intermetallic W₄Cr₃ (P6/mmm) by r2SCAN meta-GGA → V_zz(Cr) -3.09 ×10²¹ V/m², η of the EFG at Cr 0.79, Cr quadrupolar coupling magnitude 11.2 MHz, Cr NQR frequency ν_NQR (highest line) 6.17 MHz